Simulation summary

Formula & Space group & System & Functional & Remark & Electronic heat capacity coefficient γ [mJ/(mol K²)] & experimental value \\
\hline
Ti3P & Pm-3n & - & PBEsol+DMFT & - & 17.316 & - \\
TiTaWAl & P4mm & (110) slab, film thickness 4.6 Å & PBEsol+DMFT & - & 9.556 & - \\
Co4PtNi & P6/mmm & - & PBEsol+DMFT & - & 193.80 & - \\
MgHfNi4 & F-43m & - & PBEsol+DMFT & - & 12.540 & - \\
Co4Ga & I4/m & (001) in-plane biaxial strain of -3.6%, no out-of-plane cell relaxation & PBEsol+DMFT & - & 39.705 & - \\
TiAg2Al & Fm-3m & - & PBEsol+DMFT & - & 6.048 & - \\
ordered BaReRhAs1.5P0.5 & C2 & under 4.5 GPa & PBEsol+DMFT & - & 4.145 & - \\
IrPd2NiSi4 & Pm & - & PBEsol+DMFT & - & 4.760 & - \\
V2Nb2MoWP6 & R3 & - & PBEsol+DMFT & - & 17.02 & - \\
VMoTaO6 & P4_2nm & - & PBEsol+DMFT & not the ground state & 18.504 & - \\
Ni5S5O3 & Cm & - & PBEsol+DMFT & - & 27.24 & - \\
cubic perovskite BaNbO3 & Pm-3m & (110) biaxial strain, ε = +1% & PBEsol+DMFT & - & 4.665 & - \\
TiNi2Al & P4/mmm & - & PBEsol+DMFT & - & 9.348 & TiNi2Al (Heusler, Fm-3m): Sommerfeld coefficient 13.368 mJ/(mol K²) \\
HgNi & Pm-3m & -2.25% biaxial strain in the (001) plane & PBEsol+DMFT & - & 4.322 & - \\
TaNbWVS8 & Pmm2 & - & PBEsol+DMFT & - & 30.56 & - \\
TaNiGa & P-6m2 & (11-20) slab, film thickness 6.2 Å & PBEsol+DMFT & - & 8.124 & - \\
TiW2AlC2 & P6_3/mmc & (0001) biaxial strain, ε = -1.5% & PBEsol+DMFT & - & 6.348 & - \\
Mn23C6 & Fm-3m & - & PBEsol+DMFT & - & 163.50 & - \\
CoRhAs2 & P-3m1 & - & PBEsol+DMFT & - & 7.280 & - \\
SrMnAl3 & Pm-3m & - & PBEsol+DMFT & - & 3.080 & - \\
VTeSe4 & C2/m & - & PBEsol+DMFT & - & 42.276 & - \\
YPdNiIn & F-43m & (110) slab, film thickness 9.3 Å & PBEsol+DMFT & - & 7.628 & - \\
ordered NbW0.5Mo0.5 & Fm-3m & - & PBEsol+DMFT & - & 2.716 & - \\
Cu4S3O & I-42m & - & PBEsol+DMFT & - & 7.352 & - \\